DFT (PBEsol) predicts that Ag2 Se2 Sr1 (space group P-3m1, trigonal) has a volume of the conventional unit cell of 118.5 Å³ and a number of formula units Z of 1.

GFN1-xTB (tight binding) gives Ge1 Si3 (space group P3m1, trigonal) a volume of the conventional unit cell of 270.1 Å³ and a number of formula units Z of 3.

DFT (PBEsol) gives tetragonal zirconium dioxide a volume of the conventional unit cell of 66.52 Å³ and a number of formula units Z of 2.

r2SCAN meta-GGA gives Cr3 N1 Pt1 (space group P-4m2, tetragonal) a volume of the conventional unit cell of 61.90 Å³ and a number of atoms in the cell of 5.

r2SCAN meta-GGA gives Ti5 W1 (space group P-1, triclinic) a volume of the conventional unit cell of 101.2 Å³ and a number of atoms in the cell of 6.

r2SCAN+rVV10+SOC gives TaRuAu (space group I4mm) a volume of the conventional unit cell (Z = 2) of 96.52 Å³ and a volume per atom of 16.09 Å³.

PET-OMAD-S (machine-learned potential) gives T2-MgAl2C2 (space group P-3m1) a volume of the conventional unit cell of 56.72 Å³ and a number of formula units Z of 1.

r2SCAN meta-GGA predicts that NbZn2Al (space group P4/mmm) has a volume of the conventional unit cell (4 atoms) of 60.08 Å³.

vdW-DF2 gives F6 Hg1 Sn1 (space group R-3, rhombohedral) a volume of the conventional unit cell (hexagonal axes, 24 atoms) of 385.0 Å³.

r2SCAN meta-GGA gives N40 Si8 Ta27 W1 Zn1 (space group R3m, rhombohedral) a volume of the conventional unit cell (hexagonal axes) of 2499 Å³ and a number of atoms in the cell of 231.

DFT (PBEsol) predicts that ordered MnSi0.75Ge0.25 (space group R3, rhombohedral) has a volume of the conventional unit cell (hexagonal axes, 24 atoms) of 276.0 Å³.

r2SCAN meta-GGA gives Ge1 Mg2 O6 Sn3 (space group Cm, monoclinic) a volume of the conventional unit cell (24 atoms) of 395.0 Å³.

r2SCAN meta-GGA gives S3 Zr2 (space group C2/m, monoclinic) a volume of the conventional unit cell of 410.2 Å³, a number of formula units Z of 4 and a volume per atom of 20.51 Å³.

SevenNet-0 (machine-learned potential) predicts that Co3 Ir1 Ru1 (space group Imm2, orthorhombic) has a volume of the conventional unit cell of 121.3 Å³ and a number of atoms in the cell of 10.

revTPSS predicts that C6 Cr23 (space group Fm-3m, cubic) has a volume of the conventional unit cell (Z = 4) of 1145 Å³.

DFT (PBEsol) gives Rb3NaS2 (space group P-4m2) a volume of the conventional unit cell (6 atoms) of 206.6 Å³.

HSE12 gives Au2 Ni1 Sn2 (space group P-6m2, hexagonal) a volume of the conventional unit cell of 94.67 Å³ and a number of formula units Z of 1.

DFT (PBE) gives TiMoN2 (space group P4/mmm) a volume of the conventional unit cell (Z = 1) of 39.57 Å³.

r2SCAN-L predicts that Al3 Au3 Sc1 Zr2 (space group Amm2, orthorhombic) has a volume of the conventional unit cell (18 atoms) of 334.3 Å³.

DFT-LDA gives Mo1 Ni1 Pt2 (space group P4/mmm, tetragonal) (remark: doubtful) a volume of the conventional unit cell of 54.90 Å³ and a number of atoms in the cell of 4.

PET-OMAD-S (machine-learned potential) predicts that BVO (BiVO4) (space group Cmmm, orthorhombic) has a volume of the conventional unit cell (12 atoms) of 152.2 Å³.

r2SCAN meta-GGA gives Ge1 Nb1 Pt1 (space group Pnma, orthorhombic) a volume of the conventional unit cell (Z = 4) of 192.3 Å³.

DFT (PBEsol) predicts that V4C3 (space group R-3m) has a volume of the conventional unit cell (hexagonal axes, Z = 3) of 200.1 Å³.

PET-OMat-S (machine-learned potential) predicts that Ge2 Mo1 Si2 V1 (space group F222, orthorhombic) has a volume of the conventional unit cell (Z = 4) of 341.4 Å³.